Simulation summary

Formula  Symmetry  Theory  Result
orthorhombic Ag2AuIn  F222  PET-OMat-S (machine-learned potential)  volume of the conventional unit cell (16 atoms) 302.6 Å³; volume per atom 18.91 Å³
Ba2Sr2Zn4Si3Ge  I4mm  DFT-LDA  volume of the conventional unit cell 548.6 Å³; number of atoms in the cell 24
orthorhombic Nb2BN  Cmcm  DFT (PBEsol)  volume of the conventional unit cell (16 atoms) 173.4 Å³; volume per atom 10.84 Å³
8H-SiC  P63mc  r2SCAN+rVV10  volume of the conventional unit cell 164.8 Å³; number of atoms in the cell 16
monoclinic Pb2ZnSeS2  C2/c  MACE-MPA-0 (machine-learned potential)  volume of the conventional unit cell 611.1 Å³; number of formula units Z 4
Zn4HgO5  I4/m  MACE-MPA-0 (machine-learned potential)  volume of the conventional unit cell 224.9 Å³; number of formula units Z 2
orthorhombic Mn5Pb  Cmmm  PET-OMat-S (machine-learned potential)  volume of the conventional unit cell (Z = 2) 157.4 Å³
rhombohedral InB4P5  R3m  DFT-LDA  volume of the conventional unit cell (hexagonal axes, 30 atoms) 408.6 Å³
monoclinic Cd5ZnSe2S2Te2  Cm  PET-MAD-S 1.6+D3(BJ) (machine-learned potential)  volume of the conventional unit cell (Z = 2) 672.0 Å³; volume per atom 28.00 Å³
In2GaAlN4  I-4  SevenNet-0 (machine-learned potential)  volume of the conventional unit cell 214.8 Å³; number of formula units Z 2; volume per atom 13.43 Å³
RbKSSe  P3m1  r2SCAN meta-GGA  volume of the conventional unit cell 139.6 Å³; number of atoms in the cell 4
tetragonal Sr2TaPt4Si3  P-4m2  r2SCAN+SOC  volume of the conventional unit cell (Z = 1) 189.4 Å³; volume per atom 18.94 Å³
rhombohedral SbAlPAs  R3m  r2SCAN meta-GGA  volume of the conventional unit cell (hexagonal axes) 647.5 Å³; number of atoms in the cell 24
CsPbNbS4  P21/m  r2SCAN+rVV10  volume of the conventional unit cell 432.5 Å³; number of atoms in the cell 14
tetragonal Sr2GaTaO6  I4/m  DFT (PBEsol)  volume of the conventional unit cell 244.4 Å³; number of formula units Z 2
tetragonal BaSc2As2  I4/mmm  r2SCAN+rVV10  volume of the conventional unit cell (Z = 2) 266.9 Å³; volume per atom 26.69 Å³
trigonal MgScHf  P3m1  revTPSS  volume of the conventional unit cell (Z = 1) 67.98 Å³
orthorhombic Sn2MnO4  Fmmm  DFT (PBEsol)  volume of the conventional unit cell (28 atoms) 347.7 Å³; volume per atom 12.42 Å³
tetragonal LaPt2Zn2  I4/mmm  DFT (PBEsol)  volume of the conventional unit cell 189.1 Å³; number of formula units Z 2
half-Heusler HfPdSn  -  vdW-DF2  volume of the conventional unit cell (Z = 4) 277.1 Å³
Li2TaNbO6  Fm-3m  DFT (PBEsol)  volume of the conventional unit cell 484.8 Å³; number of formula units Z 4; volume per atom 12.12 Å³
monoclinic Cr3RuO6  C2  r2SCAN meta-GGA  volume of the conventional unit cell (Z = 4) 393.6 Å³; volume per atom 9.840 Å³
Y2Ni4In3  P-3m1  r2SCAN meta-GGA  volume of the conventional unit cell (Z = 1) 160.0 Å³
cubic Rb2KAsCl6  Fm-3m  SevenNet-l3i5+D3(BJ) (machine-learned potential)  volume of the conventional unit cell (40 atoms) 1265 Å³; volume per atom 31.61 Å³